* orthorhombic Ta6W5Ir (Immm): r2SCAN meta-GGA permittivity at 633 nm (ε1) -2.8, permittivity at 633 nm (ε2) 25
* orthorhombic Ca4ZnGa3 (Pmm2): r2SCAN meta-GGA permittivity at 633 nm (ε1) -8.0, permittivity at 633 nm (ε2) 14
* cubic MgAg4Bi (F-43m): r2SCAN meta-GGA permittivity at 633 nm (ε1) -8.8, permittivity at 633 nm (ε2) 27
* tetragonal BaTiIr (P4/nmm): r2SCAN meta-GGA permittivity at 633 nm (ε1) -0.96, permittivity at 633 nm (ε2) 11